Ba3Sc(CO3)F7 (010) surface (space group Cmcm), terminated by a half layer of F, with C beneath / r²SCAN / outer atoms move out from slab middle (F): -0.41 Å
NaP15 (001) surface (space group P-1), P-terminated, with 2 P, 2 P, P and P beneath / r2SCAN+rVV10 / outer atoms move out from slab middle (P): 0.02 Å
Mg2(BO3)F (110) surface (space group Pnma), terminated by a half layer of O2F2, with Mg beneath / r²SCAN / outer atoms move out from slab middle (O): 0.07 Å / outer atoms move out from slab middle (F): 0.26 Å
Ca3Ag3Al (space group C2/m), (100) surface, ending in Ca over Ag / r²SCAN / outer atoms move out from slab middle (Ca): -0.15 Å
C2H6CdO6 (001) surface (space group P21/c), HO-terminated, with a half layer of H, H and CO beneath / r2SCAN+rVV10 / outer atoms move out from slab middle (H): 0.02 Å / outer atoms move out from slab middle (O): 0.01 Å
MgF2 (010) surface (space group Pbcn), terminated by 2 F, with Mg beneath / r²SCAN / outer atoms move out from slab middle (F): 0.01 Å
Li3Ba2TaN4 (001) surface (space group C2/c), Li-terminated, with BaN beneath / r²SCAN / outer atoms move out from slab middle (Li): -0.24 Å
Sr3InP3 (001) surface (space group Pnma), Sr-terminated, with Sr and P beneath / r2SCAN+rVV10 / outer atoms move out from slab middle (Sr): -0.26 Å
Ta6S (space group C2/c), (100) surface, ending in Ta over Ta and TaS / r²SCAN / outer atoms move out from slab middle (Ta): -0.29 Å
HgGa4As4S (space group R3m), (11-20) surface, ending in HgGa4As4S over HgGa4As4S / r²SCAN / outer atoms move out from slab middle (Ga): -0.47 Å / outer atoms move out from slab middle (Hg): -0.37 Å / outer atoms move out from slab middle (S): 0.25 Å / outer atoms move out from slab middle (As): 0.22 Å
Al4TiO8 (20-1) surface (space group C2/m), O-terminated, with Al beneath / r²SCAN / outer atoms move out from slab middle (O): 0.01 Å
La5Ge6 (110) surface (space group Cmmm), Ge-terminated, with La, Ge and La beneath / r²SCAN / outer atoms move out from slab middle (Ge): -0.06 Å
Sr2BiGeS5 (100) surface (space group Cmc21), Sr2BiGeS5-terminated, with Sr2BiGeS5 beneath / r2SCAN+rVV10 / outer atoms move out from slab middle (Ge): 0.04 Å / outer atoms move out from slab middle (Sr): -0.29 Å / outer atoms move out from slab middle (Bi): -0.21 Å
TiAl2 (space group Cmmm), (010) surface, ending in Al over Ti / r²SCAN / outer atoms move out from slab middle (Al): 0.02 Å
Li2Sn(OH)6 (010) surface (space group P21/c), H-terminated, with a half layer of Li2O4H2, H, O and Sn beneath / r²SCAN / outer atoms move out from slab middle (H): -0.10 Å
Y2Ir3Al (0001) surface (space group R-3m), terminated by a half layer of Al, with Y beneath / r²SCAN / outer atoms move out from slab middle (Al): -0.14 Å